{"compound": "BaSe3", "space_group": "P-421m", "method": "r2SCAN", "magnetic moment [μB/formula unit]": 0.00}
{"compound": "Mn2O4V", "space_group": "Cm", "method": "r2SCAN", "magnetic moment [μB per formula unit]": 0.00}
{"compound": "O5Pb2W", "space_group": "C2/m", "method": "r2SCAN", "magnetic moment [μB/formula unit]": 0.00}
{"compound": "CoNi2RuSi4Zr2", "space_group": "C222", "method": "PBE", "remark": "another spin order may be lower", "net moment [μB/formula unit]": 0.64}
{"compound": "Hf2MnCo5B2", "space_group": "P4/mbm", "method": "r2SCAN", "remark": "the magnetic order is undecided", "total spin moment [μB/formula unit]": 5.49}
{"compound": "AlF6KTl2", "space_group": "Fm-3m", "method": "r2SCAN", "net magnetic moment [μB per formula unit]": 0.00}
{"compound": "CdCsSe3Y", "space_group": "Cmcm", "method": "HSE06", "net moment per formula unit [μB]": 0.00}
{"compound": "Cu6MnO8", "space_group": "Fm-3m", "method": "r2SCAN+U", "total magnetic moment per formula unit [μB]": 2.26}
{"compound": "MnCoBi3Sb", "space_group": "Pm", "method": "PBEsol", "remark": "another spin order may be lower", "total magnetic moment per formula unit [μB]": 2.6}
{"compound": "Al3Pt17Tm4", "space_group": "Pmmm", "method": "r2SCAN", "remark": "4f moments left out", "net magnetic moment [μB/formula unit]": 0.00}
{"compound": "AgCaFSe", "space_group": "P4/nmm", "method": "r2SCAN", "total magnetization per formula unit [Bohr magnetons]": 0.00}
{"compound": "As2CrO2Y2Zn", "space_group": "P-4m2", "method": "r2SCAN", "net magnetic moment [μB/formula unit]": 4.0}